| formula | symmetry | functional | result |
|---|---|---|---|
| monoclinic Ba$_{2}$Hf$_{3}$O$_{8}$ | C2/m | r2SCAN | volume of the unit cell 426.4 Å³; number of formula units Z 2 |
| trigonal Ti$_{2}$HfCN$_{2}$ | P$\bar{3}$m1 | SevenNet-l3i5 (machine-learned potential) | unit cell volume (6 atoms) 63.73 Å³ |
| monoclinic Ti$_{2}$WSe$_{6}$ | C2/m | r²SCAN+rVV10 | unit-cell volume (18 atoms) 394.8 Å³; volume per atom 21.93 Å³ |
| rhombohedral Ce$_{2}$NTe | R$\bar{3}$m | r2SCAN | unit cell volume (hexagonal axes, Z = 3) 284.9 Å³ |